First-principles data

Formula & Symmetry & Theory & Remark & Result \\
\hline
BaCo2B2 & I4/mmm & PBEsol+DMFT & - & largest lasting magnetic moment of any d shell in the paramagnetic regime 0.080 μB; largest instantaneous d-shell magnetic moment 1.396 μB; mass enhancement m*/m 1.175 \\
tetragonal B$_{2}$HfNi$_{2}$ & I4/mmm & r²SCAN & metallic, and in good metals electrons carry most of the heat & electronic thermal conductivity from the Wiedemann–Franz law at room temperature 55 W/m·K; B/G ratio 1.61; P-wave velocity V$_{P}$ 6.67 km s⁻¹; transverse acoustic velocity 3.89 km s⁻¹; Debye sound velocity v$_{D}$ 4.31 km s⁻¹; Debye temp. 594 K; κ$_{L}$,min 1.7 W/m·K \\
Fr6OTe2 & P-3m1 & r2SCAN+rVV10 & - & ⟨q$_{Bader}$⟩(Fr) 0.72 e; ⟨q$_{Bader}$⟩(O) -1.48 e; ⟨q$_{Bader}$⟩(Te) -1.43 e \\
orthorhombic C$_{2}$Cr$_{5}$Se & Cmmm & r²SCAN & - & volumetric mass density 5.77 g/cm^3; formation energy ΔE$_{cp}$ relative to the most competing phases 211 meV/atom; crystal binding energy relative to isolated atoms 4.37 eV/atom; total DOS at the Fermi energy 0.27 per eV per atom \\
Sn4CSi3 & Amm2 & GGA-PBEsol & - & electronic DOS in a window of about ±0.2 eV centered on the Fermi energy 0.111 states/eV per atom \\
tetragonal CoFe$_{2}$Pd$_{9}$ & P4/mmm & GGA-PBEsol & - & volumetric mass density 11.24 g/cm^3; mean nearest-neighbour (NN) spacing 2.695 Å; a 3.814 Å; unit cell dimension c 11.46 Å; ⟨d⟩ from the Fe site to its 12 NNs 2.700 Å \\
RhSi on Si(111), with segregated As & - & r2SCAN with HSE06 band edges & this method failed its lab check & n-type SBH 0.22 eV; p-type SBH 0.90 eV \\
monoclinic Cu$_{4}$NiZn & C2/m & r²SCAN & - & volume 11.5 Å³ per atom \\
orthorhombic AgPtSr$_{3}$ & Cmmm & r²SCAN & - & interband part of Im ε(ω) at a photon energy of 0.5 eV 51; interband part of Im ε(ω) at a photon energy of 0.75 eV 43; interband part of Im ε(ω) at a photon energy of 1 eV 29; interband part of Im ε(ω) at a photon energy of 1.25 eV 22; interband part of Im ε(ω) at a photon energy of 1.5 eV 16; interband part of Im ε(ω) at a photon energy of 2 eV 8.9 \\
cubic ye'elimite (calcium sulfoaluminate) & I$\bar{4}$3m & r²SCAN & - & stiffness coefficient c$_{11}$ 122 GPa; stiffness coefficient c$_{12}$ 83.2 GPa; stiffness coefficient c$_{44}$ 53.6 GPa \\
tetragonal BiCa$_{2}$In$_{8}$ & P4/mmm & r²SCAN & - & colour parameter L* 90; color coordinate a* -1; b* value 1; colour coordinate C* (CIELAB) 1 \\
V10Ge6B & P-31m & r²SCAN & - & incompressibility K 172 GPa \\